Calculated properties

tetragonal BiCrO6Ti in P42nm, at 300 K / r2SCAN+U / κ_ph ∥ a: 9.6 W/m-K / lattice thermal conductivity κ_l in the b direction: 9.6 W/m-K / c-axis lattice thermal conductivity: 10 W/m-K
monoclinic CuO8P2V in P21/m / r²SCAN / m_e*: 5.80 m₀